Simulation summary

Calculations on ErAgSi (space group P-62m) with r2SCAN with spin–orbit coupling (remark: The undoped crystal's own electrons and holes change the coefficient by 10 μV/K or more up to 10²¹ per cm³ at 300 K, up to 10²¹ at 600 K and up to 10²¹ at 900 K, and the second set's often at heavier doping and lower temperature too. Those values, of which some even have their sign reversed, hang on the overlap, and on giving electrons and holes the same relaxation time. r2SCAN can close a real gap. In the DFT code and without spin-orbit coupling, HSE06 gives these bands no gap) yield a undoped carriers of each sign (300 K) of 2.9e+20 per cm³, a undoped carriers of each sign (600 K) of 3.5e+20 per cm³ and a undoped carriers of each sign (900 K) of 4.4e+20 per cm³.

Calculations on Ca3AsBr2Cl (space group P4/mmm) with r2SCAN+rVV10 yield an electron mass (in the ab plane) of 0.61 m_e and an electron mass (along c) of 0.33 m_e.